Computed values

GW (G₀W₀@r²SCAN) run on orthorhombic calcium chloride (Pnnm) finished: computed E_gap = 9.25 eV [experiment: band gap = 10.5 eV (single crystal, XPS and quantum yield)]
r²SCAN+rVV10 run on niobium triselenide (P21/m) finished: volumetric mass density = 6.41 g/cm³, energy above the lowest-energy combination of other phases = 29 meV/atom, cohesive energy (E_coh) = 4.49 eV atom⁻¹, density of states at the Fermi level = 0.29 per eV per atom [experiment: NbSe3 (monoclinic, Pm): density = 6.406 g/cm³]
r²SCAN shifted to the HSE06 gap run on RhBaH3 (C2221) finished: computed E_onset − E_g = 0.01 eV, maximum theoretical PV efficiency for a 0.5-micrometer-thick absorber (direct absorption only) = 32.5 %
DFT (r2SCAN) run on Ga3IrSc8 (P63mc) finished: density of states at the Fermi energy = 0.12 per eV per atom
r²SCAN+D4 run on TiSiTe (P4/ncc) finished: energy barrier for interlayer sliding = 0.52 meV/Å^2, energy barrier for interlayer sliding at the more resistant gap if two exist = 0.52 meV/Å^2
DFT-PBEsol run on SrPtO3 (P6322) finished: ΔE_f = -1.61 eV atom⁻¹
r²SCAN+rVV10 run on ZrS4Cl6 (P-1) finished: energy above the convex hull = 1 meV/atom, cohesive energy (E_coh) = 3.46 eV atom⁻¹, volumetric mass density = 2.55 g/cm³
DFT (r2SCAN) run on SrCa2Al6 (P6/mmm) finished: intraband plasma frequency = 5.11 eV, v_F,rms = 7.30 ×10⁵ m/s, product of resistivity and mean free path = 14.4 ×10⁻¹⁶ Ω m², plasma frequency along the direction where it is lowest = 4.17 eV, ħω_p (max) = 6.60 eV, resistivity–mean free path product along the best axis = 9.19 ×10⁻¹⁶ Ω m²
r²SCAN with HSE06 band edges run on MgCu2SiSe2S2 (Fmm2), N_Se, in the growth that favours it most (remark: further charges may be stable) finished: formation energy with the Fermi level at midgap = 1.90 eV
r²SCAN+rVV10 run on Rb2ZrAs2S6 (P-3) finished: C15 = 2.8 GPa
DFT (r2SCAN) run on Pu3Tl5O12 (P-62m) finished: modulus of the Pu atomic spin moment with SO coupling = 1.47 Bohr magnetons, total spin magnetic moment with spin-orbit coupling = 4.64 μB per formula unit
HSE06+SOC run on Al2CaSrSi2N6 (P1), mobile holes (h⁺) finished: (S²σ/τ)_max at room temperature = 7.3 ×10¹⁰ W/(m K² s), (S²σ/τ)_max at T = 600 K = 18 ×10¹⁰ W/(m K² s), (S²σ/τ)_max at T = 900 K = 27 ×10¹⁰ W/(m K² s)